DFT results

At the r²SCAN level, La₃InGe₂ [Immm, no. 71] shows a number of 5d electrons per lanthanum atom in filled states of 2.1, an occupied La 5d band centre relative to E_F of -1.84 eV, a number of 4f electrons per lanthanum atom in filled states of 0.1, an occupied La 4f band centre relative to E_F of -1.19 eV, a number of 5s electrons per indium atom in filled states of 1.2 and an occupied In 5s band centre relative to E_F of -5.20 eV. At the r²SCAN+rVV10 level, Cs₂PdH₂ [Pnnm, no. 58] shows an energy above the convex hull of 26 meV/atom, a cohesive energy of 2.43 eV/atom and a density ρ of 4.07 g/cc. According to r²SCAN with HSE06 band edges, H vacancy in KGeH3 [P21/m] (site 2e at 0.72 0.25 0.84, in equilibrium with the phases into which the crystal would decompose) (remark: From another starting structure this defect rearranged the whole cell, so a lower form exists, its energies are upper limits, and its levels may be wrong) has a midgap formation energy of 0.77 eV. According to r²SCAN, CaMgP₂O₇ [P1̄, no. 2] has a Mg quadrupolar coupling magnitude of 2.30 MHz and a highest zero-field quadrupole resonance frequency of the Mg nuclei of 0.662 MHz. At the RS-DDH level, a neutral P-on-As antisite (site 2 of 5) in In4Al4P3As5 [Cm] (32-atom cell) shows a computed largest gap near E_F of 1.472 eV and a computed energy gap between occupied and unoccupied states of 1.472 eV. According to r²SCAN, an arsenic atom occupying a selenium lattice site (site 2 of 2) in Ca₅MnSe₆ [C2/m, no. 12] (substituted fraction x = 1/18) has a M_tot per cell of 14 Bohr magnetons and a maximum local spin moment of 4.629 Bohr magnetons. At the HSE06 level, CsAgCdSe₂ [I4̄m2, no. 119] shows a computed band-gap energy of 1.72 eV. According to r²SCAN, NdMo₆Se₈ [R3̄, no. 148] has a R at λ = 450 nm of 43 %, a R at λ = 550 nm of 42 %, a R at λ = 633 nm of 43 % and a R at λ = 650 nm of 43 %. According to r²SCAN, Y7Ir3 [P63mc] has a DOS(E_F) of 0.58 per eV per atom. At the r²SCAN+rVV10 with HSE06 band edges level, O on Se's site in Bi2Se3 [C2/m] (site 4i at 0.17 0 0.14, in the growth that favours it most) shows a formation energy (charge +2, Fermi level at VBM) of 0.13 eV, a formation energy (charge +1, Fermi level at VBM) of 0.89 eV, a formation energy (charge 0, Fermi level at VBM) of 0.93 eV, a formation energy (charge -1, Fermi level at VBM) of 2.36 eV and a formation energy (charge -2, Fermi level at VBM) of 3.37 eV. Experimentally, BaBi2O6 (P-31m) has an optical gap of 2.6 eV (diffuse reflectance). At the HSE06 level, BaBi₂O₆ [Fddd, no. 70] shows a computed band-gap energy of 2.50 eV. According to HSE06, a pair made of a carbon atom occupying a silicon lattice site and a magnesium atom occupying a silicon lattice site in β-Si₃N₄ (remark: the host may rearrange around C_Si–Mg_Si(+1)) has a binding energy E_b (p-type limit, E_F = E_v, positive if bound) of 2.88 eV. At the r²SCAN level, ScZr₂V₃N₃ [P4/nmm, no. 129] shows a density ρ of 6.15 g/cc, a signed distance to the hull of all other phases (positive above) of 2 meV/atom, a cohesive energy of 6.25 eV/atom and a N(E_F) of 0.38 per eV per atom. According to r²SCAN, the Ni₂Ge(001) surface [P2₁/m, no. 11] (remark: on (001), next to Ni) has a r2SCAN activation energy for H₂O dissociation from the gas phase of 0.93 eV, a ΔE‡_diss(H₂O*, r²SCAN) of 1.41 eV, a r2SCAN transition-state energy for H₂O dissociation of 0.93 eV and a r2SCAN final-state (FS) energy of H₂O split into neighbouring adsorbates of 0.66 eV. According to r²SCAN+rVV10 with HSE06 band edges, Nb₃Sn(110)/Dy₂O₃(110) (remark: this method failed a lab check: a barrier's change between two metals on one substrate; 4f levels left out) has a φ_Bn of 1.31 eV and a φ_Bp of 4.18 eV. At the r²SCAN with HSE06 band edges level, ErGa3 on 6H-SiC(0001) (remark: this method failed its lab check; 4f levels left out) shows a φ_Bn of 1.76 eV and a φ_Bp of 1.15 eV. Experimentally, GaAsO4 (P3121) has a formation enthalpy of -240.6 kcal/mol (298 K). According to r²SCAN, GaAsO₄ [C222₁, no. 20] has an E_f of -1.65 eV/atom. According to r²SCAN+U, Ca₂CrF₆ [P2₁/c, no. 14] has a Curie point of 0.99 K, a mean-field critical temperature of 1.3 K, a paramagnetic Curie–Weiss temperature of 1.3 K, a width of the magnon spectrum of 0.25 meV, a spin-wave stiffness coefficient of 0.91 meV Å² and an exchange stiffness parameter of 0.01 pJ/m. According to a dielectric-dependent hybrid+SOC, K0.5Ag0.5TaO3/LaGaO3 on SrTiO3(001) has a valence band step from LaGaO₃ to K₀.₅Ag₀.₅TaO₃ of 0.362 eV, a computed E_g(K₀.₅Ag₀.₅TaO₃) of 3.496 eV and a computed E_g(LaGaO₃) of 5.777 eV. According to r²SCAN+rVV10, the (110) surface of AgInTeSe [Cc] (ending in Te over In, from the bulk band edges) has a surface electron affinity (EA) of 4.91 eV. According to r²SCAN+U, Mn3OF5 [P-1] has an energy above the convex hull of 42 meV/atom and a density ρ of 4.17 g/cc. At the r²SCAN level, Sc₂Si [Pnma, no. 62] shows a hyperbolic bandwidth of 0.00 eV, a CIE 1976 a,b chroma of 2, a lightness L* of 75, an a* of -2, a CIE 1976 colour parameter b* of -1 and a lowest principal plasma energy of 1.25 eV. Experimentally, CdSiP2 (I-42d) has a smallest direct gap of 2.75 eV (chalcopyrite, 300 K, A, B, C transitions unresolved, electroreflectance). According to OFR2, CdSiP₂ chalcopyrite has a computed minimum direct band gap of 1.419 eV. According to r²SCAN, C6H7O2P [Pna21] has a r2SCAN band gap before spin-orbit correction of 4.29 eV. According to HSE06, ordered Co₂Hf₀.₅Zr₀.₅Si₂ [Cmmm, no. 65] has an E_f of -0.65 eV/atom. At the PBEsol level, SnSi3Ge4 [P-43m] shows a highest phonon frequency at q = 0 for the cell used in the calculation of 383.1 1/cm and an energy of mixing ΔE_mix (reference states: SiGe and SnGe, both in space group F4̄3m) of 36.59 meV/atom. According to r²SCAN, CaPdO₃ [P6₃22, no. 182] has a compression modulus of 108 GPa. According to r²SCAN, CaRh₂PdGa₄ [R3̄m, no. 166] has an ε_2^inter(0.5 eV) of 53, an ε_2^inter(0.75 eV) of 36, an ε_2^inter(1 eV) of 34, an ε_2^inter(1.25 eV) of 26, an ε_2^inter(1.5 eV) of 19 and an ε_2^inter(2 eV) of 14. At the r²SCAN level, the (100) surface of K2MgGe [Cmcm] shows a valence band maximum below the vacuum level of 2.15 eV. At the r²SCAN level, CsHfAsS [P2₁/m, no. 11] shows an E_f of -1.30 eV/atom. According to r²SCAN, Nb₆VAl [Cmmm, no. 65] has a real part of the dielectric constant at a wavelength of 633 nm of -7.5 and an imaginary relative permittivity (2nk) at 633 nm of 27. At the r²SCAN with HSE06 band edges level, an arsenic atom occupying a sulfur lattice site in Th₂S₅ [Pbcn, no. 60] (position 8d, fractional coordinates 0.1, 0.4, 0.15, growth limit with the lowest E_form for this defect) (remark: further charges may be stable) shows a formation energy (charge +3, Fermi level at VBM) of 0.62 eV, a formation energy (charge +2, Fermi level at VBM) of 1.22 eV, a formation energy (charge +1, Fermi level at VBM) of 1.59 eV, a formation energy (charge 0, Fermi level at VBM) of 2.03 eV and a formation energy (charge -1, Fermi level at VBM) of 2.64 eV.